Calculated properties

- Mg2Pd3P (R-3m, #166): DFT-r2SCAN average QTAIM atomic volume of Mg 6.3 Å3, average QTAIM atomic volume of Pd 21.8 Å3, average QTAIM atomic volume of P 16.7 Å3
- SrRuRhB2 (I-4m2, #119): DFT-r2SCAN average QTAIM atomic volume of Sr 19.3 Å3, average QTAIM atomic volume of Ru 19.2 Å3, average QTAIM atomic volume of Rh 19.0 Å3, average QTAIM atomic volume of B 12.5 Å3
- AlPO4 (I-4): DFT-r2SCAN average QTAIM atomic volume of Al 3.5 Å3, average QTAIM atomic volume of P 2.7 Å3, average QTAIM atomic volume of O 19.0 Å3
- Cr3Mn3P2 (C2, #5): DFT-r2SCAN average QTAIM atomic volume of Cr 12.5 Å3, average QTAIM atomic volume of Mn 11.5 Å3, average QTAIM atomic volume of P 17.2 Å3
- Y3Mg3PdCuAl (P-6, #174): DFT-r2SCAN average QTAIM atomic volume of Y 18.1 Å3, average QTAIM atomic volume of Mg 9.0 Å3, average QTAIM atomic volume of Pd 38.3 Å3, average QTAIM atomic volume of Cu 40.2 Å3, average QTAIM atomic volume of Al 41.0 Å3
- Ni8GeP2 (Immm, #71): DFT-r2SCAN average QTAIM atomic volume of Ni 10.3 Å3, average QTAIM atomic volume of Ge 12.4 Å3, average QTAIM atomic volume of P 12.7 Å3
- Rb3Dy3PaS8 (R-3m, #166): r2SCAN+rVV10 average QTAIM atomic volume of Rb 28.0 Å3, average QTAIM atomic volume of Dy 15.8 Å3, average QTAIM atomic volume of Pa 20.1 Å3, average QTAIM atomic volume of S 33.3 Å3
- ScMg3Ag (Pnma): DFT-r2SCAN average QTAIM atomic volume of Sc 18.1 Å3, average QTAIM atomic volume of Mg 14.8 Å3, average QTAIM atomic volume of Ag 44.5 Å3
- La6Cu2Ag (Immm, #71): DFT-r2SCAN average QTAIM atomic volume of La 30.4 Å3, average QTAIM atomic volume of Cu 25.0 Å3, average QTAIM atomic volume of Ag 36.1 Å3
- LaY2Pt2 (P4/mbm, #127): DFT-r2SCAN average QTAIM atomic volume of La 27.2 Å3, average QTAIM atomic volume of Y 16.4 Å3, average QTAIM atomic volume of Pt 31.6 Å3
- Pd2IrS2 (Ibam): DFT-r2SCAN average QTAIM atomic volume of Ir 15.6 Å3, average QTAIM atomic volume of Pd 15.8 Å3, average QTAIM atomic volume of S 15.6 Å3
- SrYMg2 (P4/mmm, #123): DFT-r2SCAN average QTAIM atomic volume of Sr 23.3 Å3, average QTAIM atomic volume of Y 27.0 Å3, average QTAIM atomic volume of Mg 38.0 Å3
- Ru2ZnB (Cmcm): DFT-r2SCAN average QTAIM atomic volume of Ru 14.6 Å3, average QTAIM atomic volume of Zn 10.9 Å3, average QTAIM atomic volume of B 6.9 Å3
- aluminum rubidium sulfate (P-3m1, #164): DFT-r2SCAN average QTAIM atomic volume of Rb 26.0 Å3, average QTAIM atomic volume of Al 3.1 Å3, average QTAIM atomic volume of S 3.4 Å3, average QTAIM atomic volume of O 15.8 Å3
- ScZrCo2 (Fm-3m, #225): DFT-r2SCAN average QTAIM atomic volume of Sc 10.5 Å3, average QTAIM atomic volume of Zr 14.6 Å3, average QTAIM atomic volume of Co 19.4 Å3
- monoclinic Na2Co2TeO6: r2SCAN+U average QTAIM atomic volume of Na 8.2 Å3, average QTAIM atomic volume of Co 9.4 Å3, average QTAIM atomic volume of Te 8.6 Å3, average QTAIM atomic volume of O 14.6 Å3